With r2SCAN+U, we obtain for RhCrO₃ [R3c, #161] a net magnetic moment of 3.0 μB/formula unit. With r2SCAN+U, we obtain for WFeRa₂O₆ [I4/mmm, #139] a net magnetic moment of 0.00 μB/formula unit. With r²SCAN, we obtain for AlAuS₂ [I4̄2d, #122] a net magnetic moment of 0.00 μB/formula unit. Calculations on Ru₃Si [Fm3̄m, #225] with BLYP yield a net magnetic moment of 1.61 μB/formula unit. With PBE, we obtain for Cr₂Cs₆O₅ [Cm, #8] (remark: another spin order may be lower) a net magnetic moment of 4.02 μB/formula unit. Calculations on Li₇NTe₂ [Fd3̄m, #227] with HSE06 yield a net magnetic moment of 0.00 μB/formula unit. Calculations on WTi₄C₄N [Cmcm, #63] with r²SCAN yield a net magnetic moment of 0.00 μB/formula unit. Calculations on BaCaPb [Pnma] with PBE yield a net magnetic moment of 0.00 μB/formula unit. With r²SCAN, we obtain for Ni₈Gd₇SbO₁₆ [P1̄, #2] (remark: the magnetic order is undecided) a net magnetic moment of 41.00 μB/formula unit. Calculations on AgPd₂Zr₆ [I4/mmm, #139] with r²SCAN yield a net magnetic moment of 0.00 μB/formula unit. With PBEsol+SOC, we obtain for TiW₂S₂Se₂Te₂ [P3m1, #156] a net magnetic moment of 0.22 μB/formula unit. With r2SCAN+rVV10, we obtain for Tc₄Mo₁₈Ta₃S₄₇ [P3, #143] (remark: the magnetic order is undecided) a net magnetic moment of 3.00 μB/formula unit.